Simulation summary

Calculations on LiMg<sub>2</sub>InTe<sub>4</sub> (Cmc2<sub>1</sub>) with r²SCAN+rVV10 yield a conventional cell volume of 1057 Å³, a number of formula units Z of 4 and a volume per atom of 33.04 Å³. Calculations on Al<sub>6</sub>WO<sub>12</sub> (R-3) with SCAN+rVV10 yield a conventional cell volume (hexagonal axes, 57 atoms) of 511.6 Å³.